Calculated properties

| crystal | space group | functional | result |
|---|---|---|---|
| monoclinic MoTi₂Te₆ | C2/m | r2SCAN+rVV10 | energy above the convex hull 65 meV atom⁻¹; cohesive energy Ec 4.02 eV atom⁻¹; DOS at the Fermi level 0.35 per eV per atom; bare linear specific-heat coefficient γb 7.47 mJ/(mol K²); ρ 6.36 g/cm^3; formation energy with SOC -0.588 eV atom⁻¹ |
| Y3Mg3CuGaAl | P-6 | r²SCAN | energy above the convex hull 0.0 meV atom⁻¹; cohesive energy Ec 3.50 eV atom⁻¹; DOS at the Fermi level 0.40 per eV per atom; bare linear specific-heat coefficient γb 8.55 mJ/(mol K²); ρ 4.10 g/cm^3 |
| tetragonal AuCuRb₂Br₆ | I4/mmm | r2SCAN+rVV10 | lattice vibrational entropy at 50 K 136 J/(mol K); lattice vibrational entropy at 100 K 267 J/(mol K); lattice vibrational entropy at 200 K 424 J/(mol K); lattice vibrational entropy at 298 K 520 J/(mol K); lattice vibrational entropy at 600 K 693 J/(mol K); lattice vibrational entropy at 1000 K 820 J/(mol K) |
| tetragonal AlNb₃Ti₄ | P4/mmm | r²SCAN | energy above the convex hull 58 meV atom⁻¹; cohesive energy Ec 5.30 eV atom⁻¹; DOS at the Fermi level 1.00 per eV per atom; bare linear specific-heat coefficient γb 18.80 mJ/(mol K²); ρ 5.99 g/cm^3 |
| hexagonal NiHfAs | P6̄m2 | r²SCAN | energy above the convex hull 27 meV atom⁻¹; cohesive energy Ec 5.47 eV atom⁻¹; DOS at the Fermi level 0.59 per eV per atom; bare linear specific-heat coefficient γb 4.14 mJ/(mol K²); ρ 11.09 g/cm^3; formation energy with SOC -0.837 eV atom⁻¹ |
| Sr2Zn4Ga3Ge | P-4m2 | r²SCAN | energy above the convex hull 50 meV atom⁻¹; cohesive energy Ec 2.58 eV atom⁻¹; DOS at the Fermi level 0.36 per eV per atom; bare linear specific-heat coefficient γb 8.4 mJ/(mol K²); ρ 5.90 g/cm^3 |
| tetragonal PbAl₄Ni | P4/mmm | PBEsol+DMFT | electronic specific heat coefficient 5.508 mJ/(mol K²) |
| Rh2CrGe | Fm-3m | r²SCAN | energy above the convex hull 58 meV atom⁻¹; cohesive energy Ec 4.95 eV atom⁻¹; DOS at the Fermi level 0.48 per eV per atom; bare linear specific-heat coefficient γb 4.56 mJ/(mol K²); ρ 9.98 g/cm^3 |